First-principles data

According to DFT (r2SCAN), Nb3B4 (space group Immm) has a Nb RMS displacement per axis at 0 K of 0.029 Å and a B RMS displacement per axis at 0 K of 0.053 Å.
At the DFT (r2SCAN) level, Nb2B3 (space group Cmcm) shows a Nb RMS displacement per axis at 0 K of 0.029 Å and a B RMS displacement per axis at 0 K of 0.053 Å.